Crystal, Space group, Method, Result
TiNi2Si2 (titanium nickel silicide), "I4/mmm, tetragonal", r²SCAN, volume of the unit cell 127.3 Å³; number of atoms in the cell 10
Ca3Zr4As3 (calcium zirconium arsenide), "P4/nbm, tetragonal", r²SCAN, volume of the unit cell (Z = 4) 976.4 Å³; volume per atom 24.41 Å³
Ti3In, Pm-3n, PBEsol, volume of the unit cell (8 atoms) 138.9 Å³
Ni2PdO4 (nickel palladium oxide), "Cmmm, orthorhombic", r2SCAN+U, volume of the unit cell 149.2 Å³; number of formula units Z 2